We ran r2SCAN+U on monoclinic CaMnP4O12 (#15) (at 300 K) and found that its 50% quantile of the κL-weighted phonon frequency distribution is 84 cm^-1.
When monoclinic Ba3Sb2S7 (#15) (at 600 K) is calculated with r2SCAN+rVV10, the 50% quantile of the κL-weighted phonon frequency distribution is 27 cm^-1 and the 90% quantile of the κL-weighted phonon frequency distribution is 53 cm^-1.